First-principles data

- monoclinic TaInO$_4$, In vacancy defect: r2SCAN with HSE06 band edges (remark: further charges may be stable) transition level above valence band (+2/+1) 1.28 eV, transition level below conduction band (+2/+1) 4.02 eV, transition level above valence band (+1/-3) 1.54 eV, transition level below conduction band (+1/-3) 3.76 eV
- 2H-WSe$_2$ (P6$_3$/mmc, no. 194), interstitial Ru atom: DD-RSH-CAM transition level above valence band (-1/-2) 1.44 eV, transition level below conduction band (-1/-2) 0.08 eV